Simulation summary

HSE run on Sc4C2F3, substitutional B impurity at the C site in a sheet, 1/8 substitution finished: density of states within about 0.4 eV of the Fermi energy = 0.233 states/eV per atom
rev-vdW-DF2 run on Ti3Ni2Au3 (space group P-62m) finished: density of states within about 0.4 eV of the Fermi energy = 0.911 states/eV per atom
r²SCAN run on NbS (space group P-6m2) finished: density of states within about 0.4 eV of the Fermi energy = 0.575 states/eV per atom, Voigt–Reuss–Hill shear modulus = 106.7 GPa, VRH-averaged elastic modulus E = 269.3 GPa, elastic stiffness c11 = 299.8 GPa, elastic stiffness c12 = 113.6 GPa, elastic stiffness c13 = 124.8 GPa
r²SCAN run on Ta3Pt (space group Pm-3n), neutral Ta vacancy, 32-atom cell finished: density of states within about 0.4 eV of the Fermi energy = 0.785 states/eV per atom
r²SCAN run on ordered Nb3In0.25Al0.75 (space group Pmmm), neutral Nb vacancy (site 4 of 5), simulation box of 32 atoms finished: density of states within about 0.4 eV of the Fermi energy = 1.058 states/eV per atom
v2-sregTM run on La10MgCd (space group I4/mmm) finished: density of states within about 0.4 eV of the Fermi energy = 1.313 states/eV per atom
v2-sregTM run on ordered ZrMo0.5W0.5Se4 (space group Pm), (1+1) SL finished: density of states within about 0.4 eV of the Fermi energy = 0.554 states/eV per atom
GGA-PBEsol run on Pd5Si2 (space group C2/c) finished: density of states within about 0.4 eV of the Fermi energy = 0.329 states/eV per atom